1. ordered Hf₀.₇₅Ti₀.₂₅P (P3m1): PBEsol+DMFT coefficient of the T-linear term in the electronic heat capacity 1.354 mJ/(mol K²)
2. BiSeI (Pnma): r2SCAN+rVV10 Cv (T = 50 K) 43.2 J/(mol K), Cv (T = 100 K) 62.4 J/(mol K), Cv (T = 200 K) 71.1 J/(mol K), Cv (T = 298 K) 73.2 J/(mol K), Cv (T = 600 K) 74.4 J/(mol K), Cv (T = 1000 K) 74.7 J/(mol K)
3. KTi3Si2O(PO4)6 (P-31c): r2SCAN+U formation energy relative to the convex hull 7 meV per atom, density of states at the Fermi level 0.28 per eV per atom, γ_bare 24.8 mJ/(mol K²), density 2.66 g/cm^3
4. BHf₂Te (P6₃/mmc): a learned potential, harmonic, on a structure that the potential relaxed and DFT didn't upper-to-lower edge frequency ratio of the lowest phonon band gap (machine-learning potential, 1 if no gap) 2.62, zero-point energy from a machine-learned potential 43.4 meV per atom, MLIP vibrational entropy S_vib at 298 K 120.0 J/(mol K)
5. CaGeHNi (P4/nmm): DFT-r2SCAN formation energy relative to the convex hull 30 meV per atom, cohesive energy E_c 3.81 eV atom⁻¹, density of states at the Fermi level 0.32 per eV per atom, γ_bare 3.00 mJ/(mol K²), density 4.67 g/cm^3
6. Cs₃Pu₃S₈Sb (R3̄m): r2SCAN+rVV10 formation energy relative to the convex hull 23 meV per atom, cohesive energy E_c 4.36 eV atom⁻¹, density of states at the Fermi level 0.62 per eV per atom, γ_bare 21.8 mJ/(mol K²), density 5.37 g/cm^3, spin-orbit-corrected formation energy per atom -1.631 eV atom⁻¹
7. Al₄Sr (I4/mmm): DFT-r2SCAN Cv (T = 50 K) 27.5 J/(mol K), Cv (T = 100 K) 66.0 J/(mol K), Cv (T = 200 K) 102.0 J/(mol K), Cv (T = 298 K) 113.5 J/(mol K), Cv (T = 600 K) 121.5 J/(mol K), Cv (T = 1000 K) 123.5 J/(mol K)
8. GaHf₂Ru₃ (P4/mmm): DFT-r2SCAN formation energy relative to the convex hull 11 meV per atom, cohesive energy E_c 6.47 eV atom⁻¹, density of states at the Fermi level 0.34 per eV per atom, γ_bare 4.86 mJ/(mol K²), density 12.83 g/cm^3, spin-orbit-corrected formation energy per atom -0.731 eV atom⁻¹